{"formula": "Pd₇PbP₂", "sg": "I4/mmm", "xc": "DFT (r2SCAN)", "cell volume V (20 atoms) [Å³]": 318.8}
{"formula": "Cu₂C₅NH₄SCl", "sg": "Pc", "xc": "DFT (r2SCAN)", "cell volume V (Z = 2) [Å³]": 346.9}
{"formula": "In₂NbVO₈", "sg": "I4̄", "xc": "MACE-MPA-0 (machine-learned potential)", "cell volume V (24 atoms) [Å³]": 281.3}
{"formula": "HfNbV2N4", "sg": "P3m1", "xc": "DFT (PBEsol)", "cell volume V [Å³]": 77.21, "number of formula units Z": 1}
{"formula": "Rb₂PbNb₂O₇", "sg": "Imm2", "xc": "DFT (r2SCAN)", "cell volume V [Å³]": 373.2, "number of atoms in the cell": 24}
{"formula": "MoVS₃Te", "sg": "P3m1", "xc": "PBE+D3(BJ)", "cell volume V (6 atoms) [Å³]": 109.5}
{"formula": "ordered PbZnS₁.₅Te₀.₅", "sg": "Pm", "xc": "r²SCAN+rVV10", "cell volume V [Å³]": 207.8, "number of atoms in the cell": 8, "volume per atom [Å³]": 25.97}
{"formula": "Ba2Mg2O2SeTe", "sg": "P3m1", "xc": "r²SCAN+D3(BJ)", "cell volume V [Å³]": 202.7, "number of formula units Z": 1, "volume per atom [Å³]": 25.34}
{"formula": "ScNiC₂", "sg": "Amm2", "xc": "PET-OMAD-S (machine-learned potential)", "cell volume V (Z = 2) [Å³]": 83.17}
{"formula": "ZrP₂", "sg": "Pnma", "xc": "DFT (r2SCAN)", "cell volume V [Å³]": 202.1, "number of atoms in the cell": 12}
{"formula": "In₄AlGaN₆", "sg": "Cm", "xc": "PET-OMat-S (machine-learned potential)", "cell volume V [Å³]": 342.7, "number of atoms in the cell": 24, "volume per atom [Å³]": 14.28}
{"formula": "K₂Sb₂STe₂Se", "sg": "P1", "xc": "hybrid DFT (HSE06)", "cell volume V [Å³]": 299.7, "number of formula units Z": 1}
{"formula": "CrMnSb₂", "sg": "Pnnm", "xc": "SevenNet-l3i5 (machine-learned potential)", "cell volume V [Å³]": 160.2, "number of atoms in the cell": 8}
{"formula": "Pd₂In₃", "sg": "P3̄m1", "xc": "DFT (PBE)", "cell volume V (5 atoms) [Å³]": 103.6, "volume per atom [Å³]": 20.72}
{"formula": "Hf₄GaGeB₂", "sg": "P6̄m2", "xc": "PET-MAD-S 1.6 (machine-learned potential)", "cell volume V [Å³]": 137.2, "number of atoms in the cell": 8, "volume per atom [Å³]": 17.15}
{"formula": "MgNi₅Al₂", "sg": "I4/mmm", "xc": "DFT (PBEsol)", "cell volume V (16 atoms) [Å³]": 187.1}